Zn2Ge2PAs3 in #38 was studied in PET-OMat-S (machine-learned potential), where its cell volume V equals 734.4 Å³, its number of atoms in the cell equals 32 and its volume per atom equals 22.95 Å³.
Within PET-OMat-S (machine-learned potential), L12 ScRh3 is found to have a unit cell volume (4 atoms) of 60.52 Å³.
Zr5Sb3As in P63/mcm was studied in r2SCAN, where its cell volume (Z = 2) equals 383.6 Å³.
Within SevenNet-0 (machine-learned potential), Sr2TaTiO6 in Fm-3m is found to have a unit-cell volume of 516.9 Å³, a number of atoms in the cell of 40 and a volume per atom of 12.92 Å³.
GeIrF6 in #147 was studied in r2SCAN, where its conventional cell volume equals 312.2 Å³ and its number of formula units Z equals 3.
Ti2NbIr in #40 was studied in PBEsol, where its cell volume V (Z = 4) equals 250.8 Å³.
K2LiScP2 in #72 was studied in HSEsol, where its unit cell volume (Z = 4) equals 595.4 Å³.
Hf4Ni4Al2SbAs in #82 was studied in PET-OMat-S (machine-learned potential), where its volume of the unit cell (24 atoms) equals 419.4 Å³.